Computed values

r²SCAN run on huntite-type YGa3(BO3)4 [R32] finished: ν of the strongest IR band = 1247 cm⁻¹, IR intensity of the most intense mode = 7105 km/mol, summed IR intensity ΣI_IR = 17400 km/mol, highest polar LO phonon frequency = 1442 cm⁻¹
PET-OMat-S (machine-learned potential) run on Ni2PdSn2 [P3m1] finished: lowest Γ-point phonon frequency excluding acoustic modes (imaginary reported as negative) = 90.60 cm⁻¹
r2SCAN+rVV10 run on FrBiTe2 [R-3m] finished: hole effective mass in the ab plane = 0.72 m_e, m_h* along c = 2.4 m_e
r2SCAN with HSE06 band edges run on baddeleyite titanium dioxide, Ga on the Ti site (GaTi) finished: 300 K emission peak width (FWHM) for capture of a CBM electron by the 0 charge state = 0.55 eV